Meep, on r2SCAN with the gap of HSE06 predicts that Ba$_{2}$Fe$_{4}$OS$_{5}$ in Pmc2$_{1}$, No. 26 (gap: HSE06) has a mask's best-focus shift between two pitches of 10.4 nm and a dense L/S contrast of the mask of 100 %.